Simulation summary

ZrPtZn2 (F-43m) by rSCAN (remark: doubtful: it includes the strain energy of another functional's geometry) → enthalpy of formation -0.64 eV/atom
Li2CaTa2O7 (I4/mmm) by DFT-r2SCAN → electron band mass 0.46 m_e
CsIrF6 (R-3) by DFT-r2SCAN → conduction-band density-of-states effective mass 47 m_e, Nc at room temperature 8e+21 cm^-3, energy of the next same-spin conduction band above the lowest conduction band 0.00 eV, DOS effective mass m*_DOS (holes) 37 m_e, effective valence band density of states (300 K) 5.6e+21 cm^-3, ΔE to next VB (same spin) 0.52 eV
CdZn3Se3Te (Pmm2), +2.4% [010] uniaxial strain by revTPSS → calculated lowest direct band-gap energy E_dir 0.928 eV
NaSCN·2H2O (C2/c), electrons by HSE06+SOC → maximum power factor divided by relaxation time at room temperature with a Seebeck coefficient magnitude of at least 100 μV/K 3.9 ×10¹⁰ W/(m K² s)
cubic titanium(IV) oxide (Fm-3m) by DFT-r2SCAN → calculated lowest direct band-gap energy E_dir 2.227 eV [measured: TiO2 (anatase, I41/amd): smallest direct gap 3.5 eV]
Tl2UI2Br4 (C2/m) by r2SCAN+U → magnetic moment on the uranium atom 1.94 μ_B
Zr9Mo4Rh (P63/mmc) by DFT-r2SCAN → average Bader charge of Zr 0.85 e, average Bader charge of Mo -1.30 e, average Bader charge of Rh -2.42 e